Calculated properties

Ca6Y2O (Fm-3m) by HSE06 => ΔE_f -0.43 eV per atom